Computed values

crystal  symmetry  theory  remark  result
LiBa2NTe  P4/mmm  PBEsol  doubtful: two programs disagree under PBEsol  frequency of the lowest Γ-point optical mode (negative values denote imaginary frequencies) -40.98 cm^-1
Mg4ZnS2Se3  Imm2  r²SCAN  -  frequency of the lowest Γ-point optical mode (negative values denote imaginary frequencies) 52.68 cm^-1; mean high-frequency relative permittivity 4.389; long-wavelength index of refraction (isotropic average) 2.095